Calculated properties

DFT-r2SCAN gives La6IrAg5 (Cmmm, #65) (remark: metallic, and in good metals electrons carry most of the heat) a bulk over shear modulus of 4.11, a longitudinal sound speed of 3.12 km/s, a transverse sound speed of 1.34 km/s, a mean sound speed of 1.51 km/s, a Debye temperature of 150 K and a minimum lattice thermal conductivity of 0.36 W/(m K).
DFT-r2SCAN gives NiP (Cmc2_1, #36) an electron phonon coupling lambda of 0.29, a three lowest branches share of lambda of 21 %, a superconducting temperature of 0.00 K, a superconducting temperature anisotropic of 0.00 K, a Sommerfeld coefficient with phonon enhancement of 2.1 mJ/(K² mol of formula units) and a states of both spins at Fermi level of 0.34 per eV per atom.
HSE12s gives AgAuIn4 (P-3m1, #164) (2/2 superlattice) a volume of 23.0 Å³ per atom.
r²SCAN+rVV10 predicts that C5H12ClNO (P2_1/c, #14) has a nearest neighbours (H–O) of 0.98 Å, a nearest neighbours (H–N) of 1.02 Å, a nearest neighbours (C–H) of 1.09 Å and a nearest neighbours (C–Cl) of 1.83 Å.